Simulation summary

Ac2CdO4 (P4_2/nmc) by DFT (r2SCAN) => volume of the conventional unit cell (Z = 2) 241.9 Å³
CdZnV2O7 (C2) by AM05 => volume of the conventional unit cell 288.7 Å³, number of atoms in the cell 22
anatase TiO2 (I41/amd) by vdW-DF3-opt2 => volume of the conventional unit cell 137.2 Å³, number of atoms in the cell 12
Ag3InGa2Se6 (I-4) by PET-MAD-S 1.6 (machine-learned potential) => volume of the conventional unit cell (Z = 4) 1243 Å³, volume per atom 25.89 Å³
KLaTc2O6 (R32) by DFT (r2SCAN) => volume of the conventional unit cell (hexagonal axes) 369.6 Å³, number of formula units Z 3
InGa3AlN5 (Imm2) by DFT (PBE) => volume of the conventional unit cell (20 atoms) 246.5 Å³, volume per atom 12.32 Å³
AgCuGa2Se4 (I-4) by PET-OMAD-S (machine-learned potential) => volume of the conventional unit cell (Z = 2) 365.9 Å³, volume per atom 22.87 Å³
CsNaSn2Sb2 (P-3m1) by hybrid DFT (HSE06) => volume of the conventional unit cell 216.9 Å³, number of formula units Z 1, volume per atom 36.16 Å³
Li2HgI4 (P-42m) by PBE+D3(BJ) => volume of the conventional unit cell (Z = 1) 244.8 Å³
BaCrO4 (Pnma) by DFT (r2SCAN) => volume of the conventional unit cell 369.6 Å³, number of atoms in the cell 24
B2O3 (R-3c) by DFT (r2SCAN) => volume of the conventional unit cell (hexagonal axes) 305.7 Å³, number of atoms in the cell 30, volume per atom 10.19 Å³
Mn2FeNi6 (C2/m) by DFT (r2SCAN) => volume of the conventional unit cell (18 atoms) 206.1 Å³
Cs3BrI2 (P4/mmm) by DFT (PBE) => volume of the conventional unit cell 288.3 Å³, number of atoms in the cell 6, volume per atom 48.06 Å³
Li2YScO4 (I-4m2) by DFT (r2SCAN) => volume of the conventional unit cell 183.7 Å³, number of atoms in the cell 16
LuBiO4 (P2_1/c) by HSE06+D3 => volume of the conventional unit cell 303.8 Å³, number of formula units Z 4
BAl3Sb4 (Pmm2) by DFT (PBEsol) => volume of the conventional unit cell 203.1 Å³, number of formula units Z 1